Calculations on RhAsS in Pca2_1 with r²SCAN shifted to the HSE06 gap yield a calculated offset of the absorption onset above the band gap of 0.45 eV, a direct absorption edge (α = 10 μm⁻¹) of 2.50 eV, a direct absorption coefficient at 589 nm of 0.00 per μm and a limiting efficiency of a 0.5-micrometre-thick solar cell based on the direct absorption spectrum of 12.3 %.
With r²SCAN shifted to the HSE06 gap, we obtain for IrMgY2O6 in P2_1/c a calculated offset of the absorption onset above the band gap of 0.00 eV, a direct absorption edge (α = 10 μm⁻¹) of 1.55 eV, a direct absorption coefficient at 589 nm of 11 per μm and a limiting efficiency of a 0.5-micrometre-thick solar cell based on the direct absorption spectrum of 26.0 %.
Calculations on NpNaRb2F6 in P-1 with r²SCAN shifted to the HSE06 gap yield a calculated offset of the absorption onset above the band gap of 1.73 eV, a direct absorption edge (α = 10 μm⁻¹) of 4.77 eV, a direct absorption coefficient at 589 nm of 0.00 per μm and a limiting efficiency of a 0.5-micrometre-thick solar cell based on the direct absorption spectrum of 0.9 %.
With r²SCAN+rVV10 shifted to the HSE06 gap, we obtain for VN3S2Cl2 in P-1 a calculated offset of the absorption onset above the band gap of 0.14 eV, a direct absorption edge (α = 10 μm⁻¹) of 1.91 eV, a direct absorption coefficient at 589 nm of 13 per μm and a limiting efficiency of a 0.5-micrometre-thick solar cell based on the direct absorption spectrum of 25.4 %.
With r²SCAN+rVV10 shifted to the HSE06 gap, we obtain for Ba4CrAs4 in P42/nmc a calculated offset of the absorption onset above the band gap of 0.25 eV, a direct absorption edge (α = 10 μm⁻¹) of 1.17 eV, a direct absorption coefficient at 589 nm of 18 per μm and a limiting efficiency of a 0.5-micrometre-thick solar cell based on the direct absorption spectrum of 15.7 %.
Calculations on Ag2CeBr8 in C2/m with r²SCAN+rVV10 shifted to the HSE06 gap yield a calculated offset of the absorption onset above the band gap of 0.21 eV, a direct absorption edge (α = 10 μm⁻¹) of 2.61 eV, a direct absorption coefficient at 589 nm of 0.15 per μm and a limiting efficiency of a 0.5-micrometre-thick solar cell based on the direct absorption spectrum of 17.4 %.
Calculations on VCeI6 in P-31m with r²SCAN+U+rVV10 shifted to the HSE06 gap yield a calculated offset of the absorption onset above the band gap of 0.08 eV, a direct absorption edge (α = 10 μm⁻¹) of 1.89 eV, a direct absorption coefficient at 589 nm of 10 per μm and a limiting efficiency of a 0.5-micrometre-thick solar cell based on the direct absorption spectrum of 16.3 %.
With r²SCAN shifted to the HSE06 gap, we obtain for Ga3SnB4O12 in R32 a calculated offset of the absorption onset above the band gap of 0.48 eV, a direct absorption edge (α = 10 μm⁻¹) of 1.34 eV, a direct absorption coefficient at 589 nm of 0.00 per μm and a limiting efficiency of a 0.5-micrometre-thick solar cell based on the direct absorption spectrum of 8.5 %.
With r²SCAN+rVV10 shifted to the HSE06 gap, we obtain for PuTl2Cl6 in C2/m a calculated offset of the absorption onset above the band gap of 0.11 eV, a direct absorption edge (α = 10 μm⁻¹) of 4.98 eV, a direct absorption coefficient at 589 nm of 0.00 per μm and a limiting efficiency of a 0.5-micrometre-thick solar cell based on the direct absorption spectrum of 6.5 %.
Calculations on Ca2WN3 in P-1 with r²SCAN shifted to the HSE06 gap yield a calculated offset of the absorption onset above the band gap of 0.15 eV, a direct absorption edge (α = 10 μm⁻¹) of 2.64 eV, a direct absorption coefficient at 589 nm of 2.6 per μm and a limiting efficiency of a 0.5-micrometre-thick solar cell based on the direct absorption spectrum of 22.0 %.
With r²SCAN shifted to the HSE06 gap, we obtain for Np4PuS10 in I4/m a calculated offset of the absorption onset above the band gap of 0.34 eV, a direct absorption edge (α = 10 μm⁻¹) of 1.92 eV, a direct absorption coefficient at 589 nm of 11 per μm and a limiting efficiency of a 0.5-micrometre-thick solar cell based on the direct absorption spectrum of 23.8 %.
Calculations on zinc oxide in P4_2/mnm with r²SCAN shifted to the HSE06 gap yield a calculated offset of the absorption onset above the band gap of 0.03 eV, a direct absorption edge (α = 10 μm⁻¹) of 3.27 eV, a direct absorption coefficient at 589 nm of 0.00 per μm and a limiting efficiency of a 0.5-micrometre-thick solar cell based on the direct absorption spectrum of 10.9 %.
With r²SCAN shifted to the HSE06 gap with spin–orbit coupling, we obtain for tungsten ditelluride in P-6m2 a calculated offset of the absorption onset above the band gap of 0.03 eV, a direct absorption edge (α = 10 μm⁻¹) of 1.67 eV, a direct absorption coefficient at 589 nm of 20 per μm and a limiting efficiency of a 0.5-micrometre-thick solar cell based on the direct absorption spectrum of 31.2 %.
With r²SCAN+rVV10 shifted to the HSE06 gap, we obtain for FeLuCsS3 in Cmcm a calculated offset of the absorption onset above the band gap of 0.00 eV, a direct absorption edge (α = 10 μm⁻¹) of 2.07 eV and a limiting efficiency of a 0.5-micrometre-thick solar cell based on the direct absorption spectrum of 21.9 %.
Calculations on TiInMgCl6 in Cc with r²SCAN+U+rVV10 shifted to the HSE06 gap yield a calculated offset of the absorption onset above the band gap of 0.11 eV, a direct absorption edge (α = 10 μm⁻¹) of 3.19 eV, a direct absorption coefficient at 589 nm of 0.00 per μm and a limiting efficiency of a 0.5-micrometre-thick solar cell based on the direct absorption spectrum of 8.8 %.
Calculations on UCu2NaBr8 in P-1 with r²SCAN+U shifted to the HSE06 gap yield a calculated offset of the absorption onset above the band gap of 0.01 eV, a direct absorption edge (α = 10 μm⁻¹) of 1.55 eV, a direct absorption coefficient at 589 nm of 6.1 per μm and a limiting efficiency of a 0.5-micrometre-thick solar cell based on the direct absorption spectrum of 31.9 %.